Simulation summary

With r2SCAN+rVV10 fit to orders, we obtain for CrSeBr (P-3m1) a spin-wave bandwidth from exchange constants fitted to magnetic orderings of 142 meV, a Weiss constant from a fit to ordered spin states of 569 K and a mean-field magnetic ordering temperature from energy mapping of 569 K.